DFT results

With r2SCAN, we obtain for NbCo2Cu [Fm-3m] (+1.5% biaxial strain in the (001) plane, other dimensions held) a density of states within about 0.2 eV of the Fermi level of 0.355 states/eV per atom, a mean Fermi velocity of 3.276 10⁵ m/s, an energy relative to the unstrained cell of 7.794 meV/atom and a mean in-plane stress, positive in tension of 6.618 GPa.
With HSE06 + SOC, we obtain for n-type carriers in orthorhombic LaLiGe2 [Pnma] a Seebeck coefficient at 900 K (doping 1e+18 per cm³) of 0 μV/K, a Seebeck coefficient at 900 K (doping 1e+19 per cm³) of 0 μV/K, a Seebeck coefficient at 900 K (doping 1e+20 per cm³) of 0 μV/K and a Seebeck coefficient at 900 K (doping 1e+21 per cm³) of -14 μV/K.
Calculations on cubic GaZn3Rh [P2_13] with r2SCAN yield a mean Bader charge (Rh) of -0.95 e, a mean Bader charge (Zn) of 0.21 e and a mean Bader charge (Ga) of 0.32 e.
With HSE06, we obtain for monoclinic Pb4SnSe5S [C2/m] (remark: doubtful: it includes the strain energy of another functional's geometry) an energy of mixing from Sn5Se5S and Pb5Se5S in the C2/m structure of -23.07 meV/atom.
Calculations on monoclinic V2O4F [Cc] with r²SCAN+U shifted to the HSE06 gap yield a refractive index at 589 nm (nearly perpendicular to the ac plane) of 2.02, a refractive index at 589 nm (at 27° from a) of 2.09 and a refractive index at 589 nm (at 51° from c) of 2.25.
With r2SCAN, we obtain for rhombohedral IrPbK3O6 [R-3c] an electron density of states mass of 14 m_e, an effective density of conduction states at 300 K of 1.3e+21 per cm³, a distance to the next conduction band of its spin of 0.00 eV, a hole mass of 0.66 m_e, a hole density of states mass of 3.2 m_e and an effective density of valence states at 300 K of 1.4e+20 per cm³.
With r2SCAN, we obtain for LaMgIn2 [Fm-3m] a permittivity at 633 nm (ε1) of -10 and a permittivity at 633 nm (ε2) of 17.
Calculations on n-type carriers in tetragonal Bi2ErO4Br [P4/mmm] with HSE06 yield a highest power factor over relaxation time (300 K) of 2.3 ×10¹⁰ W/(m K² s), a highest power factor over relaxation time (600 K) of 6.3 ×10¹⁰ W/(m K² s) and a highest power factor over relaxation time (900 K) of 12 ×10¹⁰ W/(m K² s).
With PET-OMat-S (machine-learned potential), we obtain for rhombohedral GaAl3Sb3P [R3m] a formation energy of -0.21 eV per atom.
With LDA, we obtain for Mg2Sc6O [Fm-3m] (at 6 GPa) a volume of 18.1 Å³ per atom.
Calculations on monoclinic TcSrO3 [C2/m] with PBEsol yield a lowest optical phonon at the zone centre (negative if imaginary) of 99.06 cm⁻¹.
Calculations on orthorhombic RhLaO3 with r2SCAN yield a percent change of axes for 1 percent of volume (a) of 0.43, a percent change of axes for 1 percent of volume (b) of 0.28 and a percent change of axes for 1 percent of volume (c) of 0.29.
With r2SCAN, we obtain for tetragonal CuVNb6 [I4/mmm] a nearest neighbours (Nb–Cu) of 2.77 Å, a nearest neighbours (Nb–V) of 2.77 Å and a nearest neighbours (Nb–Nb) of 2.79 Å.
Calculations on tetragonal Ir2ThSi2 [P4/nmm] with r2SCAN yield a reflectance (450 nm) of 45 %, a reflectance (550 nm) of 44 %, a reflectance (633 nm) of 45 % and a reflectance (650 nm) of 47 %.
Calculations on trigonal Sn2TiS3Se3 [P3m1] with HSE06+D3(BJ) yield an electron effective mass of 0.68 electron masses.
With HSE06, we obtain for rhombohedral RhKSe2 [R-3m] (remark: doubtful) a hole mass (harmonic mean over directions) of 1.448 m_e.